{"formula": "ordered Li₃As₀.₅P₀.₅", "sg": "No. 187", "xc": "HSE06", "mean atomic volume [Å^3/atom]": 15.1}
{"formula": "ZrNb₃Mn₄Si₄(102) surface", "sg": "No. 6", "xc": "r2SCAN", "surface energy γ [J/m^2]": 2.44}
{"formula": "SrLaAgSe₂S", "sg": "No. 63", "xc": "r2SCAN+rVV10 shifted to the HSE06 gap", "calculated absorption threshold measured from the band-gap energy [eV]": 0.54, "photon energy hν at the 10 per micron onset of direct absorption [eV]": 3.38, "α_direct at λ = 589 nm [per μm]": 0.00, "ideal solar cell efficiency for a 0.5 μm thick absorber with direct absorption only [%]": 5.4}
{"formula": "Gd₄BiSbO₄", "sg": "No. 123", "xc": "PBEsol", "incompressibility [GPa]": 73}
{"formula": "baddeleyite (zirconium(IV) oxide)", "case": "C at the O position paired with the H interstitial", "xc": "PBE0", "remark": "C_O–H_i(+7) may not be converged; C_O(+6) may not be converged", "complex binding energy for C_O⁶⁺ + Hᵢ¹⁺ → (C_O-Hᵢ)⁷⁺ (positive if bound) [eV]": -0.56}
{"formula": "lead hafnium oxide", "sg": "No. 161", "case": "Ag at the Pb position, 1 in 6", "xc": "vdW-DF-cx", "net μ_spin per cell [μ_B]": 0.997, "largest local spin magnetic moment μ_spin [μ_B]": 0.173}
{"formula": "VCrNi₈", "sg": "No. 83", "case": "+2.4% biaxial strain in the (001) plane, other dimensions held", "xc": "r2SCAN", "min. optical phonon freq. at Γ (imag. as negative) [cm-1]": 143.4}
{"formula": "SrIn₂P₂(101̄0) [P6₃/mmc] on BaCu₄S₃(011) [Cmcm]", "xc": "r2SCAN+rVV10", "work of separation [J/m^2]": 0.740, "shortest distance across the interface [Å]": 2.53, "potential step due to the interface dipole [eV]": -0.750}
{"formula": "Sc₂CoNiAl", "sg": "No. 44", "xc": "r2SCAN", "resistivity–mean free path product along the worst axis [×10⁻¹⁶ Ω m²]": 25.8}
{"formula": "Ru₃RhSn₈", "sg": "No. 89", "case": "+2% biaxial strain in the (100) plane", "xc": "MACE-MPA-0 (machine-learned potential)", "remark": "without LO-TO splitting", "highest optical phonon frequency at Γ [cm-1]": 162}
{"formula": "LaCo2Sb2", "sg": "P4/nmm", "xc": "r2SCAN", "La local moment [μ_B]": -0.03}
{"formula": "Hf₃P₂(001) surface", "sg": "No. 62", "case": "terminated by a half layer of P, with Hf beneath", "xc": "r2SCAN", "mean in-plane tensile surface stress [N/m]": 1.6}
{"formula": "ScPd₆In₅", "sg": "No. 65", "xc": "r2SCAN", "resistivity–mean free path product along the worst axis [×10⁻¹⁶ Ω m²]": 15.6}
{"formula": "Sr3LaMg4", "sg": "P4/mmm", "xc": "r2SCAN", "spectral extent of optical hyperbolicity [eV]": 0.00, "mean imaginary part of the interband dielectric function from 800 to 2500 nm": 31}
{"formula": "YInSe₂", "sg": "No. 166", "xc": "r2SCAN and r2SCAN+rVV10", "high-frequency dielectric constant ε∞": 8.51, "ionic contribution to the dielectric constant": 21.3, "refractive index": 2.92, "linear birefringence": 0.230, "sub-gap reflectivity R": 0.240, "electronic polarizability αe [Å³ per formula unit]": 19.1}
{"formula": "Pd₃Ga", "sg": "No. 63", "xc": "r2SCAN", "EFG Vzz (Ga) [×10²¹ V/m²]": 4.65, "asymmetry parameter of the electric field gradient at Ga": 0.13, "absolute value of the nuclear quadrupole coupling constant of gallium [MHz]": 19.2, "highest nuclear quadrupole resonance frequency of gallium [MHz]": 9.65}
{"formula": "MoCrIr6", "sg": "P4/mmm", "case": "-4.5% uniaxial strain along [100], other dimensions held", "xc": "PBEsol+DMFT", "largest paramagnetic-state d-shell local moment at long times [μ_B]": 1.420, "maximum short-time (τ = 0) d-shell moment [μ_B]": 2.408, "quasiparticle mass renormalisation": 1.841}
{"formula": "Ra₂FeWO₆", "sg": "No. 139", "xc": "r2SCAN+U shifted to the HSE06 gap", "calculated absorption threshold measured from the band-gap energy [eV]": 0.62, "photon energy hν at the 10 per micron onset of direct absorption [eV]": 3.46, "α_direct at λ = 589 nm [per μm]": 0.00, "ideal solar cell efficiency for a 0.5 μm thick absorber with direct absorption only [%]": 3.8}
{"formula": "YAuIn", "sg": "No. 194", "xc": "r2SCAN", "Y 4d electron count per atom (filled states)": 2.2, "Y 4d-band center vs. EF (occupied states) [eV]": -2.71, "Au 5d electron count per atom (filled states)": 9.6, "Au 5d-band center vs. EF (occupied states) [eV]": -5.05, "In 5s electron count per atom (filled states)": 1.2, "In 5s-band center vs. EF (occupied states) [eV]": -5.69}
{"formula": "ScZrAu2", "sg": "P4/mmm", "xc": "r2SCAN", "Sc 3d electron count per atom (filled states)": 1.9, "Sc 3d-band center vs. EF (occupied states) [eV]": -2.64, "Zr 4d electron count per atom (filled states)": 3.1, "Zr 4d-band center vs. EF (occupied states) [eV]": -2.11, "Au 5d electron count per atom (filled states)": 9.6, "Au 5d-band center vs. EF (occupied states) [eV]": -5.21}
{"formula": "LaScHfIr₂", "sg": "No. 119", "xc": "r2SCAN", "D(EF) with spin-orbit interaction [per eV per atom]": 0.64, "cohesive energy with SOC [eV/atom]": 6.22}
{"formula": "Pt₃Sn", "sg": "No. 194", "xc": "r2SCAN", "Pt 5d electron count per atom (filled states)": 9.1, "Pt 5d-band center vs. EF (occupied states) [eV]": -3.31, "Sn 5s electron count per atom (filled states)": 1.4, "Sn 5s-band center vs. EF (occupied states) [eV]": -8.69, "Sn 5p electron count per atom (filled states)": 2.6, "Sn 5p-band center vs. EF (occupied states) [eV]": -5.15}
{"formula": "Sr2In2Al", "sg": "C2/m", "xc": "r2SCAN", "EFG Vzz (Al) [×10²¹ V/m²]": 0.74, "asymmetry parameter of the electric field gradient at Al": 0.17, "absolute value of the nuclear quadrupole coupling constant of aluminum [MHz]": 2.61, "highest nuclear quadrupole resonance frequency of aluminum [MHz]": 0.779}
{"formula": "Er₂Te₄O₁₁", "sg": "No. 15", "xc": "r2SCAN", "Er 5d electron count per atom (filled states)": 1.2, "centre of gravity of the occupied Er 5d states with respect to the top of the valence band [eV]": -3.41, "Te 5s electron count per atom (filled states)": 1.3, "centre of gravity of the occupied Te 5s states with respect to the top of the valence band [eV]": -8.10, "Te 5p electron count per atom (filled states)": 1.9, "centre of gravity of the occupied Te 5p states with respect to the top of the valence band [eV]": -4.33}
{"formula": "Ag₂Ni₃F₈", "sg": "No. 12", "case": "at 300 K", "xc": "r2SCAN+U", "upper cut-off frequency enclosing 50% of the integrated spectral thermal conductivity κ(ω) for 100 nm grains [cm-1]": 46, "upper cut-off frequency enclosing 90% of the integrated spectral thermal conductivity κ(ω) for 100 nm grains [cm-1]": 205}
{"formula": "manganese tungsten oxide", "sg": "No. 14", "xc": "r2SCAN+U", "AFM–PM transition temperature TN [K]": 27, "magnetic transition temperature from mean-field theory (MFT) [K]": 35, "ΘCW [K]": 19, "bandwidth of spin-wave excitations [meV]": 5.8, "highest magnon speed [km s⁻¹]": 1.0, "lowest spin-wave speed c_min [km s⁻¹]": 0.48, "lab value": "MnWO4 (monoclinic, P2/c): Curie-Weiss temperature = -71 K; MnWO4 (wolframite, P2/c): Néel temperature = 13.7 K"}
{"formula": "RuSbAs", "sg": "P21/c", "case": "(010) surface, 12.8 Å film", "xc": "r2SCAN", "calculated E_gap [eV]": 0.23}
{"formula": "rubidium hexafluorotitanate(IV)", "sg": "No. 186", "xc": "r2SCAN", "max. longitudinal piezo coefficient e [C/m²]": 0.11, "piezoelectric coefficient d33 maximized over crystal orientation [pC/N]": 2.2, "largest piezoelectric shear constant d [pC/N]": 1.3, "hydrostatic charge coefficient dh (absolute value) [pC/N]": 4.0, "highest longitudinal piezoelectric coefficient g [mV m/N]": 39.0, "highest thickness coupling coefficient k_t² [%]": 0.6}
{"formula": "BaN4", "sg": "Pnma", "xc": "r2SCAN", "E_f [eV/atom]": -0.35}
{"formula": "CrPd₃", "sg": "No. 139", "xc": "r2SCAN", "max. atomic-sphere spin moment ms [μ_B]": 3.39}
{"formula": "VCrIr₆", "sg": "No. 123", "xc": "PBEsol", "calculated density [g cm⁻³]": 19.19, "mean nearest-neighbour distance [Å]": 2.674, "lattice parameter along the a axis [Å]": 5.356, "unit cell dimension c [Å]": 3.788, "V-site bond length averaged over the 12 nearest neighbours [Å]": 2.681}
{"formula": "FrCrS₂", "sg": "No. 166", "case": "spins tetrahedral", "xc": "r2SCAN", "largest local spin magnetic moment μ_spin [μ_B]": 2.826, "relative energy (ferromagnetic start = 0) [meV per Cr atom]": 55.41}